First-principles data

## monoclinic SbTeI (antimony telluroiodide) (space group C2/m)
r2SCAN+rVV10 results
compression modulus: 20 GPa

## tetragonal Sr2Ag3InSn4 (space group P-4m2)
r2SCAN meta-GGA results
compression modulus: 56 GPa